Simulation summary

According to r²SCAN, cubic RuFeTiGe (F-43m, no. 216) has a S_vib(50 K) of 3.6 J/(mol K), a S_vib(100 K) of 21.6 J/(mol K), a S_vib(200 K) of 66.4 J/(mol K), a S_vib(298 K) of 100.4 J/(mol K), a S_vib(600 K) of 166.4 J/(mol K) and a S_vib(1000 K) of 216.4 J/(mol K).